Computed values

- osmium triiodide (Pmmn, No. 59): r2SCAN+rVV10 unit cell volume (Z = 4) 533.4 Å³
- RbP<sub>7</sub> (Pbcm): r2SCAN+rVV10 unit cell volume (32 atoms) 790.4 Å³